We ran RPBE on the (10-1) surface of YHf2N3 (C2/m) (remark: on (10−1), next to Hf and N) and found that its activation barrier E_a for dissociating gaseous H2 on the surface, calculated with the RPBE functional is 0.57 eV, its transition-state energy E_TS for dissociative adsorption of H2 with the RPBE functional is 0.57 eV and its final-state energy E_FS for H2 dissociation (adjacent fragments, RPBE) is 0.22 eV.